Calculated properties

According to r²SCAN, Nb3Te2 [I4/mmm] has a phonon energy below which half of the resistivity at 77 K lies of 13 meV.
At the PBEsol + SOC level, Y2Au3GaAl4 [P-4m2, #115] shows a phonon energy below which half of the resistivity at 77 K lies of 8.7 meV.
According to r²SCAN, epsilon-NiIn [P6/mmm] has a phonon energy below which half of the resistivity at 77 K lies of 14 meV.
At the PBEsol + SOC level, 1T-silicon ditelluride shows a phonon energy below which half of the resistivity at 77 K lies of 7.4 meV.
According to r²SCAN, Mg2Tl [P-62m] has a phonon energy below which half of the resistivity at 77 K lies of 5.9 meV.
At the r²SCAN level, Y2VIr3 [R-3m] shows a phonon energy below which half of the resistivity at 77 K lies of 14 meV.
According to r²SCAN, BaCu2As2 [I4/mmm] has a phonon energy below which half of the resistivity at 77 K lies of 6.2 meV.
According to r²SCAN, PtSnSi [R-3m, #166] has a phonon energy below which half of the resistivity at 77 K lies of 7.0 meV.
At the r²SCAN level, SmAuAl [Pnma] shows a phonon energy below which half of the resistivity at 77 K lies of 9.6 meV.